Within r²SCAN, orthorhombic HfMg [Cmcm] is found to have a cell volume V of 175.7 Å³ and a number of atoms in the cell of 8.